DFT results

LaPt4P6 (C2/c, monoclinic) by r2SCAN => average Bader charge of La 1.70 e, average Bader charge of Pt -0.43 e, average Bader charge of P 0.01 e
YSc4Hf (Amm2, orthorhombic) by r2SCAN => average Bader charge of Y -0.08 e, average Bader charge of Sc 0.71 e, average Bader charge of Hf -2.37 e
Bi24V2O41 (P222, orthorhombic) by r2SCAN => average Bader charge of Bi 1.89 e, average Bader charge of V 2.21 e, average Bader charge of O -1.22 e
MgTe2O5 (Pbcn, orthorhombic) by r2SCAN => average Bader charge of Mg 1.78 e, average Bader charge of Te 2.40 e, average Bader charge of O -1.31 e
Sc3CoAl3Sn2 (P-62m, hexagonal) by r2SCAN => average Bader charge of Sc 1.48 e, average Bader charge of Co -3.16 e, average Bader charge of Al 1.01 e, average Bader charge of Sn -2.15 e
CoRh3Ir12 (P4/mmm, tetragonal) by r2SCAN => average Bader charge of Co 0.62 e, average Bader charge of Rh 0.17 e, average Bader charge of Ir -0.09 e
Y3Hf3CoTe2 (P-62m) by r2SCAN => average Bader charge of Y 1.44 e, average Bader charge of Hf 0.48 e, average Bader charge of Co -2.36 e, average Bader charge of Te -1.69 e
Na5LuW4O16 (I41/a) by r2SCAN => average Bader charge of Na 0.90 e, average Bader charge of Lu 2.31 e, average Bader charge of W 2.97 e, average Bader charge of O -1.17 e
SbOF3 (P212121, orthorhombic) by r2SCAN => average Bader charge of Sb 3.29 e, average Bader charge of O -1.21 e, average Bader charge of F -0.70 e
Sr10(PO4)6S (P-3, trigonal) by r2SCAN => average Bader charge of Sr 1.67 e, average Bader charge of P 3.86 e, average Bader charge of O -1.60 e, average Bader charge of S -1.50 e
Zr8Cu3Zn (P4/mmm, tetragonal) by r2SCAN => average Bader charge of Cu -1.27 e, average Bader charge of Zn -1.19 e
C14H16N2S4 (C2/c, monoclinic) by r2SCAN+rVV10 => average Bader charge of C 0.08 e, average Bader charge of H 0.06 e, average Bader charge of N -1.23 e, average Bader charge of S 0.10 e
Sr2Au4GaSi3 (P-4m2, tetragonal) by r2SCAN => average Bader charge of Sr 1.42 e, average Bader charge of Au -1.06 e, average Bader charge of Ga 0.41 e, average Bader charge of Si 0.33 e
Fr2LiLaI6 (Fm-3m, cubic) by r2SCAN+rVV10 => average Bader charge of Fr 0.86 e, average Bader charge of Li 0.91 e, average Bader charge of La 1.86 e, average Bader charge of I -0.75 e
Pd8Se (I4/mmm, tetragonal) by r2SCAN => average Bader charge of Pd 0.01 e, average Bader charge of Se -0.05 e
ScTi2SnN (P4/mmm, tetragonal) by r2SCAN => average Bader charge of Sc 1.45 e, average Bader charge of Ti 1.18 e, average Bader charge of Sn -1.79 e, average Bader charge of N -2.02 e
ZnPt3O8 (R-3m, rhombohedral) by r2SCAN+rVV10 => average Bader charge of Zn 1.42 e, average Bader charge of Pt 1.72 e, average Bader charge of O -0.82 e
pyrochlore Pr2Sn2O7 by r2SCAN => average Bader charge of Pr 2.24 e, average Bader charge of Sn 2.57 e, average Bader charge of O -1.37 e
Pd5Zn2 (C2/c) by r2SCAN => average Bader charge of Pd -0.21 e, average Bader charge of Zn 0.54 e
MgNb3Co8 (P3m1, trigonal) by r2SCAN => average Bader charge of Mg 1.58 e, average Bader charge of Nb 0.88 e, average Bader charge of Co -0.53 e
FeSnRuO6 (P42nm, tetragonal) by r2SCAN+U => average Bader charge of Fe 1.99 e, average Bader charge of Sn 2.61 e, average Bader charge of Ru 2.21 e, average Bader charge of O -1.13 e
Cs2NaSmI6 (Fm-3m, cubic) by r2SCAN+rVV10 => average Bader charge of Cs 0.87 e, average Bader charge of Na 0.86 e, average Bader charge of Sm 1.89 e, average Bader charge of I -0.75 e
Hf4Bi2SbP (P-3m1, trigonal) by r2SCAN => average Bader charge of Hf 1.52 e, average Bader charge of Bi -1.23 e, average Bader charge of Sb -1.60 e, average Bader charge of P -2.01 e
Ba2IrO5 (Pnma, orthorhombic) by r2SCAN => average Bader charge of Ba 1.61 e, average Bader charge of Ir 2.23 e, average Bader charge of O -1.09 e
In2GaI5 (Cm, monoclinic) by r2SCAN+rVV10 => average Bader charge of In 0.64 e, average Bader charge of Ga 1.04 e, average Bader charge of I -0.46 e
SrLa2O4 (Pnma, orthorhombic) by r2SCAN => average Bader charge of Sr 1.58 e, average Bader charge of La 2.06 e, average Bader charge of O -1.42 e
NaBaSbSe3 (P21/c, monoclinic) by r2SCAN+rVV10 => average Bader charge of Na 0.85 e, average Bader charge of Ba 1.46 e, average Bader charge of Sb 0.86 e, average Bader charge of Se -1.06 e
CaIr2GeSi (I4mm, tetragonal) by r2SCAN => average Bader charge of Ca 1.43 e, average Bader charge of Ir -1.25 e, average Bader charge of Ge 0.03 e, average Bader charge of Si 1.05 e
MgZrTi2N (P4/mmm, tetragonal) by r2SCAN => average Bader charge of Mg 1.43 e, average Bader charge of Zr 0.18 e, average Bader charge of Ti 0.34 e, average Bader charge of N -2.29 e
MgRuB (Fddd, orthorhombic) by r2SCAN => average Bader charge of Mg 1.56 e, average Bader charge of Ru -0.92 e, average Bader charge of B -0.64 e
ScCoAl4 (Pmma, orthorhombic) by r2SCAN => average Bader charge of Sc 1.46 e, average Bader charge of Co -4.70 e, average Bader charge of Al 0.81 e
Hf3TaC4 (Cmmm, orthorhombic) by r2SCAN => average Bader charge of Hf 2.05 e, average Bader charge of Ta 2.07 e, average Bader charge of C -2.06 e